DFT results

Q: What does r²SCAN+rVV10 give for monoclinic Ga3AsTeSe2 (Cm) (T = 300 K)?
A: The cubic force at classical thermal amplitudes (% of harmonic) is 17, the Γ_4ph as a percentage of Γ_total for heat-carrying phonons is 17 and the 100 × κC/(κP + κC) is 1.

Task: estimate the DFT (r2SCAN) result for orthorhombic TbBS3 (Pna2_1) (T = 300 K).
Answer: cubic force at classical thermal amplitudes (% of harmonic) 16, Γ_4ph as a percentage of Γ_total for heat-carrying phonons 5 and 100 × κC/(κP + κC) 8

Task: estimate the r²SCAN+rVV10 result for Na2MnGe2Se6 (I4/mcm) (at 300 K).
Answer: cubic force at classical thermal amplitudes (% of harmonic) 20, Γ_4ph as a percentage of Γ_total for heat-carrying phonons 25 and 100 × κC/(κP + κC) 18

Q: What does r²SCAN+U give for triclinic CuMn2CrO6 (P1) (T = 300 K)?
A: The cubic force at classical thermal amplitudes (% of harmonic) is 14, the Γ_4ph as a percentage of Γ_total for heat-carrying phonons is 4 and the 100 × κC/(κP + κC) is 2.

Task: estimate the r²SCAN+U result for monoclinic NaCoPO4 (P2_1/c) (T = 300 K).
Answer: cubic force at classical thermal amplitudes (% of harmonic) 15

Task: estimate the r²SCAN+rVV10 result for SbOSe (C2) (at 300 K).
Answer: cubic force at classical thermal amplitudes (% of harmonic) 18, Γ_4ph as a percentage of Γ_total for heat-carrying phonons 10 and 100 × κC/(κP + κC) 4

Q: What does r²SCAN+U give for tetragonal BiNiIrO6 (P4_2nm) (T = 300 K)?
A: The cubic force at classical thermal amplitudes (% of harmonic) is 14, the Γ_4ph as a percentage of Γ_total for heat-carrying phonons is 5 and the 100 × κC/(κP + κC) is 2.

Task: estimate the r²SCAN+rVV10 result for monoclinic BiAlS3 (P2_1/c) (T = 300 K).
Answer: cubic force at classical thermal amplitudes (% of harmonic) 17, Γ_4ph as a percentage of Γ_total for heat-carrying phonons 7 and 100 × κC/(κP + κC) 11

Q: What does DFT (r2SCAN) give for trigonal BaInIO6 (P312) (T = 300 K)?
A: The cubic force at classical thermal amplitudes (% of harmonic) is 14, the Γ_4ph as a percentage of Γ_total for heat-carrying phonons is 8 and the 100 × κC/(κP + κC) is 3.

Q: What does DFT (r2SCAN) give for trigonal CaSbAsO6 (P-31c) (T = 300 K)?
A: The cubic force at classical thermal amplitudes (% of harmonic) is 12, the Γ_4ph as a percentage of Γ_total for heat-carrying phonons is 3 and the 100 × κC/(κP + κC) is 3.

Task: estimate the DFT (r2SCAN) result for orthorhombic BaB2S3O13 (Pnma) (T = 300 K).
Answer: cubic force at classical thermal amplitudes (% of harmonic) 13

Q: What does DFT (r2SCAN) give for cubic BaSnO3 (Pm-3m) (at 300 K)?
A: The cubic force at classical thermal amplitudes (% of harmonic) is 14, the Γ_4ph as a percentage of Γ_total for heat-carrying phonons is 13 and the 100 × κC/(κP + κC) is 4.

Task: estimate the r²SCAN+U result for orthorhombic Sr4CrTaO8 (Cmmm) (T = 300 K).
Answer: cubic force at classical thermal amplitudes (% of harmonic) 13, Γ_4ph as a percentage of Γ_total for heat-carrying phonons 15 and 100 × κC/(κP + κC) 11

Q: What does r²SCAN+rVV10 give for 2H-SnS2 (P-3m1) (at 300 K)?
A: The cubic force at classical thermal amplitudes (% of harmonic) is 16, the Γ_4ph as a percentage of Γ_total for heat-carrying phonons is 4 and the 100 × κC/(κP + κC) is 1.

Q: What does r²SCAN+rVV10 give for trigonal Ca3Te2S (P-3m1) (T = 600 K)?
A: The cubic force at classical thermal amplitudes (% of harmonic) is 27, the Γ_4ph as a percentage of Γ_total for heat-carrying phonons is 14 and the 100 × κC/(κP + κC) is 7.

Q: What does r²SCAN+rVV10 give for trigonal Mg2Al2Se4S (P-3m1) (T = 600 K)?
A: The cubic force at classical thermal amplitudes (% of harmonic) is 27, the Γ_4ph as a percentage of Γ_total for heat-carrying phonons is 15 and the 100 × κC/(κP + κC) is 8.